Calculations on Zn₃Mg₅ [I4/mmm] with r2SCAN yield a unscreened plasma energy of free electrons of 7.92 eV, a least unscreened plasma energy over polarisations of 7.85 eV, a lowest plasmon of 11.56 eV, a plasmonic quality −ε1/ε2 at 633 nm of 2.0, a sunlight absorbed by an opaque piece of 13 % and a daylight through a 10 nm film of 17 %.
With r2SCAN, we obtain for VNbSi [Pnma] an interband ε2 (0.5 eV) of 62, an interband ε2 (0.75 eV) of 52, an interband ε2 (1 eV) of 38, an interband ε2 (1.25 eV) of 32, an interband ε2 (1.5 eV) of 31 and an interband ε2 (2 eV) of 23.
Calculations on CuFe₂Hf₃ [P4/mmm] with r2SCAN yield an elastic constant (C11) of 231 GPa, an elastic constant (C12) of 83.5 GPa, an elastic constant (C13) of 97.4 GPa, an elastic constant (C33) of 227 GPa, an elastic constant (C44) of 55.4 GPa and an elastic constant (C66) of 56.4 GPa.
Calculations on Hf₄Ba₅Te₁₃ [I4/mmm] with MACE-MPA-0 (machine-learned potential) (remark: without LO-TO splitting) yield a highest zone-center phonon of 171 cm⁻¹.
With r2SCAN, we obtain for Hf₄CN [Imma] a states at the Fermi level of 0.61 per eV per atom.
With r2SCAN, we obtain for Sc₂TlIO₈ [Cmmm] a field gradient Vzz (Tl) of -46.4 ×10²¹ V/m², a field gradient's asymmetry (Tl) of 0.86, a field gradient Vzz (Sc) of -2.62 ×10²¹ V/m², a field gradient's asymmetry (Sc) of 0.38, a quadrupole coupling size (Sc) of 14.0 MHz and a highest NQR line (Sc) of 2.95 MHz.
With r2SCAN, we obtain for Ag₂La₄S [C2/m] a field gradient Vzz (Ag) of -7.49 ×10²¹ V/m².
Calculations on InAlO3 [Pnma] (at 300 K) with r2SCAN yield a lattice thermal conductivity within one 100 nm grain (a) of 4.5 W/(m K), a lattice thermal conductivity within one 100 nm grain (b) of 4.4 W/(m K) and a lattice thermal conductivity within one 100 nm grain (c) of 4.6 W/(m K).
With r2SCAN, we obtain for InAg₂Zr [F4̄3m] an electron-phonon coupling constant λ of 0.545 and an electrons' mean free path at 300 K of 4.914 nm.
Calculations on AlLiGeSi₆As₂ [P3m1] (temperature: 300, mass of: Ge, mass: 28.1) with Boltzmann equation in the hybrid HSE06, with Ge's mass set to 28.1 yield a share of the lattice thermal conductivity that is tunnelling between modes at 300 K by the Boltzmann equation in HSE06, with one element's mass changed of 0.50 %, a share of the heat-carrying phonons' scattering that is by four-phonon collisions at 300 K by the Boltzmann equation in HSE06, with one element's mass changed of 8.5 %, a free path beyond which half of the heat is carried at 300 K by the Boltzmann equation in HSE06, with one element's mass changed of 99.1 nm, a lattice thermal conductivity along a at 300 K by the Boltzmann equation in HSE06, with one element's mass changed of 40.29 W/(m K), a lattice thermal conductivity along b at 300 K by the Boltzmann equation in HSE06, with one element's mass changed of 40.29 W/(m K) and a lattice thermal conductivity along c at 300 K by the Boltzmann equation in HSE06, with one element's mass changed of 4.32 W/(m K).
With MACE-MPA-0 (machine-learned potential), we obtain for SnSi [Cm] a highest zone-centre vibration of the computed cell of 383.0 cm⁻¹.
With r2SCAN, we obtain for Au₆MgCa₂ [P3̄m1] an interband ε2 (3 eV) of 4.5 and an interband ε2 (5 eV) of 5.8.
With HSE06, we obtain for Zn₂SnCs₂Te₄ [C2/m] a theoretical band gap of 1.01 eV.
Calculations on BaSrCu4 [Immm] with HSE06 yield a lowest optical phonon at the zone centre (negative if imaginary) of 53.79 cm⁻¹.
Calculations on Zn₄Hg₃CdSe₈ [P3m1] (+0.8% biaxial strain in the (10-10) plane) with Stillinger-Weber (force field) yield a volume of 25.5 Å³ per atom.
With r2SCAN with HSE06 band edges, we obtain for a Si-on-B substitution (Si_B) in SrB₂O₄ [Pbcn] (in the growth that favours it most) a formation energy with Fermi level in mid gap of 1.32 eV.